## LiNO3 (R-3c), +1.6% biaxial strain in the (0001) plane
GGA-PBEsol results
min. optical phonon freq. at Γ (imag. as negative): 124.9 cm^-1

## L12 TiNi3 (Pm-3m)
PET-OMat-S (machine-learned potential) results
min. optical phonon freq. at Γ (imag. as negative): 199.6 cm^-1